First-principles data

| Formula | Space group | Functional | Calculated VBM–CBM gap [eV] |
|---|---|---|---|
| Ca2Ag3AsO6 | C2/m, No. 12 | HSE06 hybrid DFT | 2.28 |
| Ni2Te3 | R-3m, No. 166 | HSE06 hybrid DFT | 0.00 |
| GaBNP | Pmc2_1, No. 26 | HSEsol | 1.30 |
| gahnite (zinc aluminate) | - | HSE06+D3 | 6.17 |